First-principles data

Formula & Space group & Functional & Remark & Result \\
\hline
MoWO$_{4}$ & P-1, #2 & Boltzmann equation in the hybrid HSE06 & without scattering by spins & κ$_{L}$,max/κ$_{L}$,min at room temperature (HSE06, BTE) 1.44; HSE06 lattice thermal conductivity along the least conductive direction at room temperature 28.74 W/m·K; average κ$_{L}$ at room temperature (HSE06, BTE) 33.56 W/m·K \\
Al$_{2}$GaP$_{3}$ & Cc, #9 & Boltzmann equation in the hybrid HSE06 & - & κ$_{L}$,max/κ$_{L}$,min at room temperature (HSE06, BTE) 1.18; phonon thermal conductivity κ$_{ph}$ in the direction where it is lowest, from the Boltzmann equation with HSE06 at room temperature 36.27 W/m·K; mode-averaged phonon linewidth normalized by frequency at room temperature with the HSE06 hybrid functional 0.4 %; average κ$_{L}$ at room temperature (HSE06, BTE) 39.91 W/m·K \\